## Rb2PbCoO4 in I-4, no. 82
r2SCAN+U results
unit cell volume: 292.8 Å³
number of formula units Z: 2

## Sr2Au2PAs in P-6m2, no. 187
hybrid DFT (HSE06) results
conventional cell volume (6 atoms): 144.0 Å³
volume per atom: 23.99 Å³

## MnFePtPd in Imm2, no. 44
DFT (r2SCAN) results
conventional cell volume: 115.5 Å³
number of formula units Z: 2

## CH6F6N3Bi in R-3m, no. 166
HSE06+D3 results
unit-cell volume (hexagonal axes, Z = 6): 1085 Å³